First-principles data

Formula & Space group & Method & Result & experiment \\
\hline
V6FeIn & Pm-3 & r2SCAN meta-GGA & hull distance 109 meV atom⁻¹; atomization energy per atom 4.34 eV per atom; total DOS at the Fermi energy 0.67 per eV per atom; Sommerfeld constant without mass enhancement 12.56 mJ/(mol K²); density 7.11 g/cc & - \\
V₃CP & #62 & r2SCAN meta-GGA & hull distance 15 meV atom⁻¹; atomization energy per atom 5.79 eV per atom; total DOS at the Fermi energy 0.65 per eV per atom; Sommerfeld constant without mass enhancement 7.70 mJ/(mol K²); density 5.88 g/cc & - \\
NbW₃S₃Se₅ & #156 & PBEsol+DMFT & γel 7.92 mJ/(mol K²) & - \\
Remeika phase Sr₃Rh₄Sn₁₃ & - & r2SCAN meta-GGA & hull distance 5 meV atom⁻¹; atomization energy per atom 3.99 eV per atom; total DOS at the Fermi energy 0.48 per eV per atom; Sommerfeld constant without mass enhancement 22.4 mJ/(mol K²); density 7.67 g/cc; formation energy per atom including spin-orbit coupling -0.507 eV per atom & - \\
VAuGa & #11 & r2SCAN meta-GGA & hull distance 0.0 meV atom⁻¹; atomization energy per atom 3.89 eV per atom; total DOS at the Fermi energy 0.27 per eV per atom; Sommerfeld constant without mass enhancement 1.89 mJ/(mol K²); density 11.21 g/cc; formation energy per atom including spin-orbit coupling -0.265 eV per atom & - \\
NiAs-type ScTe & - & r2SCAN+rVV10, harmonic, at constant volume & harmonic vibrational heat capacity at 298 K calculated with r2SCAN 47.6 J/(mol K) & - \\
FeCoB2 & Pmc21 & PBEsol+DMFT & γel 17.040 mJ/(mol K²) & - \\
ScZrP & #189 & r2SCAN meta-GGA & hull distance 18 meV atom⁻¹; atomization energy per atom 5.56 eV per atom; total DOS at the Fermi energy 0.55 per eV per atom; Sommerfeld constant without mass enhancement 3.90 mJ/(mol K²); density 5.08 g/cc & - \\
LiTl₃Mo₂O₈ & #186 & r2SCAN meta-GGA & isochoric heat capacity CV at T = 50 K 122 J/(mol K); isochoric heat capacity CV at T = 100 K 178 J/(mol K); isochoric heat capacity CV at T = 200 K 241 J/(mol K); isochoric heat capacity CV at T = 298 K 277 J/(mol K); isochoric heat capacity CV at T = 600 K 323 J/(mol K); isochoric heat capacity CV at T = 1000 K 339 J/(mol K) & - \\
MnTe₃ & #14 & r2SCAN+rVV10 & hull distance 56 meV atom⁻¹; atomization energy per atom 2.99 eV per atom; total DOS at the Fermi energy 0.27 per eV per atom; Sommerfeld constant without mass enhancement 2.56 mJ/(mol K²); density 6.18 g/cc; formation energy per atom including spin-orbit coupling -0.251 eV per atom & - \\
ZrAlC2 & P4/mmm & GGA-PBEsol & mean linear expansion coefficient α at 300 K 10.61 ×10⁻⁶ K⁻¹; linear thermal expansion coefficient perpendicular to the c axis at 300 K 10.20 ×10⁻⁶ K⁻¹; linear expansion coefficient α∥c at 300 K 11.44 ×10⁻⁶ K⁻¹; overall Grueneisen parameter (T = 300 K) 2.156; heat capacity Cp at 300 K 82.68 J/(mol K); S_298.15 77.92 J/(mol K) & - \\
TiIrAu & #63 & r2SCAN meta-GGA & hull distance 77 meV atom⁻¹; atomization energy per atom 5.67 eV per atom; total DOS at the Fermi energy 0.37 per eV per atom; Sommerfeld constant without mass enhancement 2.64 mJ/(mol K²); density 15.31 g/cc; formation energy per atom including spin-orbit coupling -0.603 eV per atom & - \\
Ni3GeS2 & P63/mmc & PBEsol+DMFT & γel 14.664 mJ/(mol K²) & - \\
Zr₄Fe₇Ge₆ & #229 & PBEsol+DMFT & γel 149.14 mJ/(mol K²) & - \\
Cu9In4 & - & r2SCAN meta-GGA & volume change relative to the constituent elements -9.65 %; formation enthalpy -28.5 kJ/mol; energy with respect to the most stable combination of other phases 18 kJ/mol & - \\
NiAg3 & P4/nmm & PBEsol+DMFT & γel 9.968 mJ/(mol K²) & - \\
Ti₁₁Au₄Zn₉ & #65 & r2SCAN meta-GGA & hull distance 63 meV atom⁻¹; atomization energy per atom 3.56 eV per atom; total DOS at the Fermi energy 0.50 per eV per atom; Sommerfeld constant without mass enhancement 28.3 mJ/(mol K²); density 8.21 g/cc; formation energy per atom including spin-orbit coupling -0.306 eV per atom & - \\
B1 TlCl & - & DFT-LDA & mean linear expansion coefficient α at 300 K 25.18 ×10⁻⁶ K⁻¹; overall Grueneisen parameter (T = 300 K) 1.637; heat capacity Cp at 300 K 50.96 J/(mol K); S_298.15 107.54 J/(mol K) & TlCl (CsCl type (B2), Pm-3m): heat capacity = 50.92 J/(mol K) (298 K); TlCl (Pm-3m): linear thermal expansion coefficient = 53 10⁻⁶/K (293 to 333 K), Grüneisen parameter = 2.46, standard entropy = 111.25 J/(mol K) (298 K) \\
pyrite-type OsO₂ & - & r2SCAN meta-GGA & lowest ω_opt(Γ) (< 0 if imaginary) 170.7 cm-1; mean linear expansion coefficient α at 300 K 3.922 ×10⁻⁶ K⁻¹; overall Grueneisen parameter (T = 300 K) 1.330; heat capacity Cp at 300 K 53.79 J/(mol K); S_298.15 45.45 J/(mol K) & OsO2 (P42/mnm): heat capacity = 13.646 cal/(mol K) (298 K), standard entropy = 12.4 cal/(mol K) (298 K); OsO2 (rutile, P42/mnm): linear thermal expansion coefficient = 0 10⁻⁶/K (along c, 298 K) \\
MgZr₃Co₄ & #12 & PBEsol+DMFT & γel 38.560 mJ/(mol K²) & - \\
SrVF₆ & #2 & r2SCAN+U & isochoric heat capacity CV at T = 50 K 42.4 J/(mol K); isochoric heat capacity CV at T = 100 K 90.4 J/(mol K); isochoric heat capacity CV at T = 200 K 142.4 J/(mol K); isochoric heat capacity CV at T = 298 K 166.4 J/(mol K); isochoric heat capacity CV at T = 600 K 189.6 J/(mol K); isochoric heat capacity CV at T = 1000 K 196.0 J/(mol K) & - \\
ordered CuGa₀.₅Al₀.₅Te₂ & #121 & r2SCAN+rVV10 & vibrational contribution to the entropy at 50 K 23.6 J/(mol K); vibrational contribution to the entropy at 100 K 60.8 J/(mol K); vibrational contribution to the entropy at 200 K 116.4 J/(mol K); vibrational contribution to the entropy at 298 K 153.2 J/(mol K); vibrational contribution to the entropy at 600 K 221.2 J/(mol K); vibrational contribution to the entropy at 1000 K 271.6 J/(mol K) & - \\
TiPd3Si3 & Cmcm & PET-MAD, harmonic, at constant volume, on a structure that the potential relaxed and DFT didn't & harmonic phonon heat capacity at 298 K calculated with a machine-learned potential 157.5 J/(mol K) & - \\
GaAl3As4 & Cm & r2SCAN meta-GGA & lowest ω_opt(Γ) (< 0 if imaginary) 69.85 cm-1; mean linear expansion coefficient α at 300 K 4.331 ×10⁻⁶ K⁻¹; overall Grueneisen parameter (T = 300 K) 0.606; heat capacity Cp at 300 K 178.40 J/(mol K); S_298.15 225.28 J/(mol K) & - \\